Within TM, La2Co2NiPtAs4 (space group C222) (remark: doubtful: it includes the strain energy of another functional's geometry) is found to have a formation energy referenced to the I-4m2 phases of LaCoNiAs2 and LaCoPtAs2 of -6.915 meV/atom.
ordered Ni3Ge0.5Si0.5 (space group P4/mmm) was studied in r²SCAN+rVV10, where its ΔEf equals -0.36 eV/atom.